First-principles data

We ran DFT-r2SCAN on LaPtTl (space group P-62m) and found that its electric field gradient (EFG) Vzz at lanthanum nuclei is -1.03 ×10²¹ V/m², its La quadrupolar coupling magnitude is 5.13 MHz, its highest nuclear quadrupole resonance frequency of lanthanum is 1.09 MHz, its electric field gradient (EFG) Vzz at thallium nuclei is -3.89 ×10²¹ V/m² and its EFG asymmetry parameter η at the Tl site is 0.87.
When V5Ga (space group Cmmm, no. 65) is calculated with DFT-r2SCAN, the electric field gradient (EFG) Vzz at gallium nuclei is 4.78 ×10²¹ V/m², the EFG asymmetry parameter η at the Ga site is 0.48, the Ga quadrupolar coupling magnitude is 19.8 MHz and the highest nuclear quadrupole resonance frequency of gallium is 10.2 MHz.
When Na2SrBiH (space group P4/mmm, no. 123) is calculated with r²SCAN+rVV10, the electric field gradient (EFG) Vzz at hydrogen nuclei is 0.107 ×10²¹ V/m², the EFG asymmetry parameter η at the H site is 0.00, the H quadrupolar coupling magnitude is 0.0074 MHz and the highest nuclear quadrupole resonance frequency of hydrogen is 0.0056 MHz.
When C10H14CoN8O2 (space group C2/m) is calculated with r²SCAN+rVV10, the electric field gradient (EFG) Vzz at cobalt nuclei is -12.1 ×10²¹ V/m², the EFG asymmetry parameter η at the Co site is 0.51, the Co quadrupolar coupling magnitude is 123 MHz, the highest nuclear quadrupole resonance frequency of cobalt is 25.6 MHz, the electric field gradient (EFG) Vzz at oxygen nuclei is -11.9 ×10²¹ V/m² and the EFG asymmetry parameter η at the O site is 0.63.
We ran DFT-r2SCAN on Cs2PaF7 (space group C2/c, no. 15) and found that its electric field gradient (EFG) Vzz at cesium nuclei is -4.37 ×10²¹ V/m², its EFG asymmetry parameter η at the Cs site is 0.96, its Cs quadrupolar coupling magnitude is 0.363 MHz, its highest nuclear quadrupole resonance frequency of cesium is 0.070 MHz, its electric field gradient (EFG) Vzz at protactinium nuclei is 50.0 ×10²¹ V/m² and its EFG asymmetry parameter η at the Pa site is 0.44.
When GdVO4 (space group I41/a) is calculated with DFT-r2SCAN, the electric field gradient (EFG) Vzz at gadolinium nuclei is -7.80 ×10²¹ V/m², the EFG asymmetry parameter η at the Gd site is 0.00, the Gd quadrupolar coupling magnitude is 239 MHz, the highest nuclear quadrupole resonance frequency of gadolinium is 120 MHz, the electric field gradient (EFG) Vzz at vanadium nuclei is 4.64 ×10²¹ V/m² and the EFG asymmetry parameter η at the V site is 0.00.
We ran DFT-r2SCAN on LaMgPd6 (space group P4/mmm, no. 123) and found that its electric field gradient (EFG) Vzz at lanthanum nuclei is -2.59 ×10²¹ V/m², its EFG asymmetry parameter η at the La site is 0.00, its La quadrupolar coupling magnitude is 12.9 MHz, its highest nuclear quadrupole resonance frequency of lanthanum is 2.77 MHz, its electric field gradient (EFG) Vzz at magnesium nuclei is -0.17 ×10²¹ V/m² and its EFG asymmetry parameter η at the Mg site is 0.00.
We ran DFT-r2SCAN on ZrNi2 (space group Cmcm, no. 63) and found that its electric field gradient (EFG) Vzz at zirconium nuclei is -4.16 ×10²¹ V/m², its EFG asymmetry parameter η at the Zr site is 0.60, its Zr quadrupolar coupling magnitude is 17.7 MHz and its highest nuclear quadrupole resonance frequency of zirconium is 5.00 MHz.